First-principles data

DD-RSH-CAM with spin-orbit coupling gives spinel ZnGa$_2$O$_4$ (Fd$\bar{3}$m) a calculated band gap of 5.91 eV.

HSE06 predicts that Pd$_2$PtSn (P4/mmm) has a calculated band gap of 0.00 eV.

HSE06 gives BaMoF$_7$ (P2$_1$/m) a calculated band gap of 2.06 eV.

HISS predicts that SrMg$_2$Hg$_2$ (I4/mmm) ((100) plane strained biaxially by +0.8%) has a calculated band gap of 0.00 eV.

rev-vdW-DF2 gives Be3Zn2SeTe4 (R3m) a calculated band gap of 1.18 eV.

DD-RSH-CAM gives Cu$_4$MoWSe$_8$ (I$\bar{4}$m2) a calculated band gap of 1.72 eV.

HSE06 predicts that Tl$_3$PaV$_2$S$_6$ (C2/m) has a calculated band gap of 1.11 eV.

HSE06 predicts that YAuPd4 (F-43m) has a calculated band gap of 0.00 eV.